PET-OMat-S (machine-learned potential) run on Ba2ScTaO6 (space group P4/mmm) finished: conventional cell volume (Z = 1) = 144.1 Å³
PBE+rVV10L run on orthorhombic IrSi finished: unit cell volume (Z = 4) = 114.5 Å³, volume per atom = 14.32 Å³